Calculated properties

r2SCAN+U predicts that MnLi3F5 (space group #2) has a unit cell volume of 184.1 Å³ and a number of atoms in the cell of 18.
r2SCAN predicts that TaSrBa2O6 (space group #12) has a volume of the unit cell (20 atoms) of 327.6 Å³.
r2SCAN gives rock-salt VN (space group #225) a volume of the conventional unit cell of 69.21 Å³ and a number of atoms in the cell of 8.
r2SCAN+rVV10 gives Ir2La2Si2I (space group #139) a volume of the unit cell (Z = 2) of 335.0 Å³.
SevenNet-l3i5 (machine-learned potential) gives Cs2H6GeO6 (space group #148) (remark: doubtful: it relaxed to a cell whose proportions differ from the given one's by over 8%) a unit-cell volume (hexagonal axes) of 597.6 Å³ and a number of formula units Z of 3.
SevenNet-0 (machine-learned potential) predicts that Sn3PdAu2 (space group #167) has a unit cell volume (hexagonal axes, 36 atoms) of 820.6 Å³.
PET-OMat-S (machine-learned potential) predicts that PbZn2SnSe4 (space group Pmmm) has a unit-cell volume of 196.0 Å³ and a number of formula units Z of 1.
PBEsol predicts that MgAlPSe (space group R3m) has a unit cell volume (hexagonal axes) of 275.9 Å³, a number of atoms in the cell of 12 and a volume per atom of 22.99 Å³.